Computed values

r2SCAN+rVV10 run on potassium palladium gallium germanide (KPdGa2Ge) [C2221] finished: magnetic moment = 0.00 μB per formula unit
DFT-r2SCAN run on Zn2BrF3 [P21] finished: magnetic moment = 0.00 μB/formula unit
r2SCAN+rVV10 run on lithium strontium nitride (LiSrN) [P42/mmc] finished: magnetic moment = 0.00 μB/formula unit
DFT-PBEsol run on Pd-Ni compound Pd3Ni [C2/c] (remark: another spin order may be lower) finished: total magnetic moment = 1.90 μB per formula unit
DFT-PBEsol run on Bi6SbO12 [R-3] finished: total magnetization per formula unit = 0.00 Bohr magnetons
r2SCAN+rVV10 run on ScVO4 [P2/c] finished: total magnetization per formula unit = 0.00 Bohr magnetons
DFT-r2SCAN run on silver gold copper fluoride (AgAuCu2F12) [C2] finished: magnetic moment per formula unit = 0.00 μB
DFT-r2SCAN run on Pt-Pd-Fe compound PtPd3Fe4 [I4/mmm] (remark: another spin order may be lower) finished: magnetic moment = 13.79 μB/formula unit
DFT-r2SCAN run on rhenium gold aluminum silicide (ReAu2AlSi) [P4/nmm] finished: net magnetic moment = 0.00 μB/formula unit
DFT-r2SCAN run on ErPtAs [P63/mmc] (remark: 4f moments left out) finished: magnetic moment = 0.00 μB per formula unit
DFT-r2SCAN run on yttrium chromium carbide (Y5Cr2C7) [Cmmm] finished: total spin moment = 0.00 μB/formula unit
optPBE-vdW run on praseodymium gold silicide (PrAuSi) [P63mc] (remark: another spin order may be lower) finished: net moment per formula unit = 2.11 μB
optB86b-vdW run on Zr2SiAsTe2 [P-4m2] finished: net moment per formula unit = 0.00 μB
DFT-r2SCAN run on tin rhenium selenide (SnReSe4) [C2/m] (remark: another spin order may be lower) finished: total spin moment = 2.49 μB per formula unit
DFT-r2SCAN run on CoPd5Ge3 [Pmm2] finished: total magnetic moment = 0.00 μB/formula unit
PBE+U run on GdTeF [Pnma] finished: magnetic moment = 0.00 μB per formula unit